Computed values

orthorhombic Ca3Ni4As4 [Pmmm] | r2SCAN | D(EF): 0.50 per eV per atom